{"compound": "Ti2AuAg3", "space_group": "P4mm, No. 99", "method": "PBEsol+DMFT", "largest long-lived d-shell local moment in the paramagnetic state [μ_B]": 0.575, "maximum instantaneous local moment of a d shell [μ_B]": 1.763, "quasiparticle mass enhancement": 1.655}
{"compound": "Y2Rh3Ge", "space_group": "R-3m, No. 166", "method": "PBEsol+DMFT", "largest long-lived d-shell local moment in the paramagnetic state [μ_B]": 0.034, "maximum instantaneous local moment of a d shell [μ_B]": 1.194, "quasiparticle mass enhancement": 1.058}
{"compound": "δ-Al3Ni2", "system": "+2.25% shear strain between [0001] and [11-20]", "method": "PBEsol+DMFT", "largest long-lived d-shell local moment in the paramagnetic state [μ_B]": 0.023, "maximum instantaneous local moment of a d shell [μ_B]": 0.938, "quasiparticle mass enhancement": 1.103}
{"compound": "MoSi2", "space_group": "P4/mmm", "system": "on the lattice of FeSi2", "method": "PBEsol+DMFT", "largest long-lived d-shell local moment in the paramagnetic state [μ_B]": 0.125, "maximum instantaneous local moment of a d shell [μ_B]": 1.651, "quasiparticle mass enhancement": 1.092}
{"compound": "L12 Fe3Ge", "system": "point defect Ta(Ge), 1 in 8", "method": "PBEsol+DMFT", "largest long-lived d-shell local moment in the paramagnetic state [μ_B]": 1.795, "maximum instantaneous local moment of a d shell [μ_B]": 2.320}
{"compound": "Hf3NbN3", "space_group": "R3m, No. 160", "method": "PBEsol+DMFT", "largest long-lived d-shell local moment in the paramagnetic state [μ_B]": 0.008, "maximum instantaneous local moment of a d shell [μ_B]": 1.600, "quasiparticle mass enhancement": 1.030}
{"compound": "CoPt9Sn2", "space_group": "P4/mmm", "method": "PBEsol+DMFT", "remark": "not the ground state", "largest long-lived d-shell local moment in the paramagnetic state [μ_B]": 1.840, "maximum instantaneous local moment of a d shell [μ_B]": 1.965}
{"compound": "WC-type NbN", "space_group": "P-6m2", "method": "PBEsol+DMFT", "largest long-lived d-shell local moment in the paramagnetic state [μ_B]": 0.048, "maximum instantaneous local moment of a d shell [μ_B]": 1.567, "quasiparticle mass enhancement": 1.072}
{"compound": "Ti3NiS6", "space_group": "R-3", "system": "+0.8% biaxial strain in the (0001) plane", "method": "PBEsol+DMFT", "largest long-lived d-shell local moment in the paramagnetic state [μ_B]": 0.322, "maximum instantaneous local moment of a d shell [μ_B]": 1.502, "quasiparticle mass enhancement": 1.468}
{"compound": "CoIrF6", "space_group": "R-3, No. 148", "method": "PBEsol+DMFT", "largest long-lived d-shell local moment in the paramagnetic state [μ_B]": 2.874, "maximum instantaneous local moment of a d shell [μ_B]": 2.899}
{"compound": "Ba4TiRu3O12", "space_group": "R-3m, No. 166", "system": "at 7.5 GPa", "method": "PBEsol+DMFT", "largest long-lived d-shell local moment in the paramagnetic state [μ_B]": 1.109, "maximum instantaneous local moment of a d shell [μ_B]": 1.798, "quasiparticle mass enhancement": 2.475}
{"compound": "Co4InO8", "space_group": "F-43m, No. 216", "system": "(001) face, 8.1 Å film", "method": "PBEsol+DMFT", "largest long-lived d-shell local moment in the paramagnetic state [μ_B]": 0.923, "maximum instantaneous local moment of a d shell [μ_B]": 1.576, "quasiparticle mass enhancement": 2.538}
{"compound": "LaCr2Si2C", "space_group": "P4/mmm, No. 123", "method": "PBEsol+DMFT", "largest long-lived d-shell local moment in the paramagnetic state [μ_B]": 0.636, "maximum instantaneous local moment of a d shell [μ_B]": 1.994, "quasiparticle mass enhancement": 1.639}
{"compound": "Fe13Ge3", "space_group": "Pm-3m, No. 221", "system": "point defect Os(Fe) (site 2 of 4), 1 in 26", "method": "PBEsol+DMFT", "largest long-lived d-shell local moment in the paramagnetic state [μ_B]": 2.412, "maximum instantaneous local moment of a d shell [μ_B]": 2.644}
{"compound": "VP4", "space_group": "C2/c, No. 15", "system": "-1.6% biaxial strain in the (100) plane", "method": "PBEsol+DMFT", "largest long-lived d-shell local moment in the paramagnetic state [μ_B]": 0.489, "maximum instantaneous local moment of a d shell [μ_B]": 1.927, "quasiparticle mass enhancement": 1.487}
{"compound": "ordered Zr0.2Ti0.8Fe", "space_group": "P4/mmm, No. 123", "system": "(110) face, 4.2 Å film", "method": "PBEsol+DMFT", "largest long-lived d-shell local moment in the paramagnetic state [μ_B]": 0.746, "maximum instantaneous local moment of a d shell [μ_B]": 1.920, "quasiparticle mass enhancement": 1.689}